Calculated properties

Formula & Space group & System & Method & Remark & Net magnetic moment [μB/atom] \\
\hline
CuC4N2H4Cl2 & C2/m & at 3 GPa & HSE06+D3(BJ) & - & 0.08 \\
Li2CeVO4 & I-4m2 & - & r2SCAN+U & - & 0.00 \\
monoclinic AuCuNi$_6$ & P2/m, #10 & - & N12 & - & 0.33 \\
Be2GeSiAs4 & Pc & - & HSE & - & 0.00 \\
monoclinic RuTiYO$_6$ & P2$_1$/m, #11 & - & r²SCAN & - & 0.00 \\
hexagonal MnCsH$_3$ & P6$_3$/mmc, #194 & - & r²SCAN & - & 0.00 \\
trigonal InCu$_2$GdO$_4$ & P$\bar{3}$m1, #164 & - & r²SCAN & - & 0.00 \\
rhombohedral CuCo$_3$Ru & R3m, #160 & - & r²SCAN & - & 1.21 \\
Ba3Sc(CO3)F7 & Cmcm & - & r²SCAN & - & 0.00 \\
orthorhombic SnSr$_2$C$_3$ & Pbam, #55 & - & r2SCAN+rVV10 & the magnetic order is undecided & 0.03 \\
PtCoNi2Si2 & P4mm & on the lattice of PtPdNi2Si2 & r²SCAN & - & 0.14 \\
trigonal AmPa$_2$O$_6$ & P$\bar{3}$m1, #164 & - & r²SCAN & - & 0.00 \\
hexagonal Rh$_6$CrV & P$\bar{6}$m2, #187 & - & r²SCAN & - & 0.00 \\
monoclinic TiFe$_2$CeO$_6$ & P2$_1$/c, #14 & - & r2SCAN+U & - & 0.00 \\
Ag3RuCl8 & R-3m & - & r2SCAN+rVV10 & - & 0.00 \\
WMnO4 & Cmmm & - & AM05 & - & 0.00 \\